- ordered Cs$_{0.5}$K$_{0.5}$Br (space group R-3m): r2SCAN meta-GGA lowest Γ-point phonon frequency excluding acoustic modes (imaginary reported as negative) 61.16 cm⁻¹
- carbon dioxide (space group P4$_2$/mnm): DFT-LDA lowest Γ-point phonon frequency excluding acoustic modes (imaginary reported as negative) 136.1 cm⁻¹
- LaAgOSe (space group P4/nmm): r2SCAN meta-GGA lowest Γ-point phonon frequency excluding acoustic modes (imaginary reported as negative) 41.17 cm⁻¹, average high-frequency dielectric constant 6.719, static refractive index n(0) averaged over directions 2.592
- CaRhO$_6$Br (space group P312): SevenNet-0 (machine-learned potential) lowest Γ-point phonon frequency excluding acoustic modes (imaginary reported as negative) 106.5 cm⁻¹
- C7H3F2N (space group P21/m), at 1 GPa: PET-OMAD-S+D3(BJ) (machine-learned potential) lowest Γ-point phonon frequency excluding acoustic modes (imaginary reported as negative) 35.79 cm⁻¹
- 1T-niobium diselenide, +1.8% shear deformation between [11-20] and [0001]: vdW-DF-C09 lowest Γ-point phonon frequency excluding acoustic modes (imaginary reported as negative) 146.5 cm⁻¹
- CdSbP (space group C2), [100] axis strained uniaxially by +0.5%: B3LYP lowest Γ-point phonon frequency excluding acoustic modes (imaginary reported as negative) 47.76 cm⁻¹
- Pd$_3$InSnSe$_2$ (space group R-3m): PET-OMat-S (machine-learned potential) lowest Γ-point phonon frequency excluding acoustic modes (imaginary reported as negative) 36.91 cm⁻¹
- Sr$_2$Ag$_2$PAs (space group P-6m2), pressurized to 4 GPa: HSE06 hybrid DFT lowest Γ-point phonon frequency excluding acoustic modes (imaginary reported as negative) 62.10 cm⁻¹
- TiMoC (space group R-3m): SevenNet-0 (machine-learned potential) lowest Γ-point phonon frequency excluding acoustic modes (imaginary reported as negative) 68.45 cm⁻¹
- CsTiO$_6$I (space group P312), under biaxial strain of -1% in the (0001) plane: DFT (PBEsol) lowest Γ-point phonon frequency excluding acoustic modes (imaginary reported as negative) 54.63 cm⁻¹, average high-frequency dielectric constant 3.626, static refractive index n(0) averaged over directions 1.904, birefringence (n$_e$ − n$_o$) -0.381
- ordered Al$_{0.25}$In$_{0.75}$Te (space group Pm-3m): HSE06 hybrid DFT lowest Γ-point phonon frequency excluding acoustic modes (imaginary reported as negative) 24.10 cm⁻¹
- MgSrF$_2$ (space group R-3m): PET-MAD-S 1.6 (machine-learned potential) lowest Γ-point phonon frequency excluding acoustic modes (imaginary reported as negative) 107.9 cm⁻¹
- Ca$_7$As$_3$O$_2$ (space group I4/mmm): DFT (PBEsol) lowest Γ-point phonon frequency excluding acoustic modes (imaginary reported as negative) 65.39 cm⁻¹
- SiSn (space group R-3m): PET-OMat-S (machine-learned potential) lowest Γ-point phonon frequency excluding acoustic modes (imaginary reported as negative) 44.18 cm⁻¹
- TaWMo2S8 (space group P3m1), +1.5% biaxial strain in the (0001) plane, other dimensions held: r²SCAN+D3(BJ) lowest Γ-point phonon frequency excluding acoustic modes (imaginary reported as negative) 17.14 cm⁻¹
- Sc2AgGa3 (space group Pmm2), at 16 GPa: PET-OMat-S (machine-learned potential) lowest Γ-point phonon frequency excluding acoustic modes (imaginary reported as negative) 75.70 cm⁻¹
- SiCl$_3$ (space group R-3), pressurized to 2 GPa: optPBE-vdW lowest Γ-point phonon frequency excluding acoustic modes (imaginary reported as negative) 48.22 cm⁻¹
- ordered Cd$_{0.25}$Mg$_{0.75}$O (space group P-4m2): HSE06 hybrid DFT lowest Γ-point phonon frequency excluding acoustic modes (imaginary reported as negative) 94.55 cm⁻¹
- BaCuGe$_3$ (space group I4mm), fixed BaAuGe$_3$ cell: MACE-MPA-0 (machine-learned potential) lowest Γ-point phonon frequency excluding acoustic modes (imaginary reported as negative) 79.82 cm⁻¹
- Sr$_3$SeTe$_2$ (space group Immm): PET-OMat-S (machine-learned potential) lowest Γ-point phonon frequency excluding acoustic modes (imaginary reported as negative) 63.36 cm⁻¹
- Ga$_3$AlN$_2$P$_2$ (space group Cm), [010] axis strained uniaxially by +0.75%: r2SCAN meta-GGA lowest Γ-point phonon frequency excluding acoustic modes (imaginary reported as negative) 88.52 cm⁻¹
- caesium arsenide (space group Fm-3m): AM05 lowest Γ-point phonon frequency excluding acoustic modes (imaginary reported as negative) 40.84 cm⁻¹
- H2CdO2 (space group Cm), +3% biaxial strain in the (001) plane, other dimensions held: r2SCAN meta-GGA lowest Γ-point phonon frequency excluding acoustic modes (imaginary reported as negative) 68.06 cm⁻¹, average high-frequency dielectric constant 3.169, static refractive index n(0) averaged over directions 1.780 [lab value: unstrained H2CdO2 (P-3m1): refractive index = 1.802 (at 589 nm, middle principal value)]